Calculated properties

## NaGa2UBr8 (space group P2/m, monoclinic)
r2SCAN+rVV10 results
formation energy relative to the convex hull: 173 meV per atom
E_coh: 3.24 eV atom⁻¹
calculated density: 4.44 g/cm³
formation energy per atom including spin-orbit coupling: -1.159 eV atom⁻¹